According to r2SCAN+rVV10, RbPbYTe3 [P21/m] has a mean Bader basin volume (Rb) of 30.3 Å³, a mean Bader basin volume (Pb) of 30.2 Å³, a mean Bader basin volume (Y) of 16.5 Å³ and a mean Bader basin volume (Te) of 49.9 Å³.
According to r2SCAN+rVV10, Ba2In2Bi2Sb [C2/m] has a mean Bader basin volume (Ba) of 30.0 Å³, a mean Bader basin volume (In) of 28.9 Å³, a mean Bader basin volume (Bi) of 43.0 Å³ and a mean Bader basin volume (Sb) of 42.0 Å³.
At the r2SCAN+rVV10 level, C18H14OS2 [P-1] shows a mean Bader basin volume (C) of 10.6 Å³, a mean Bader basin volume (H) of 6.7 Å³, a mean Bader basin volume (O) of 15.0 Å³ and a mean Bader basin volume (S) of 24.4 Å³.
According to r2SCAN, Sc2OsZn [P4/mmm] has a mean Bader basin volume (Sc) of 10.7 Å³, a mean Bader basin volume (Os) of 26.1 Å³ and a mean Bader basin volume (Zn) of 22.7 Å³.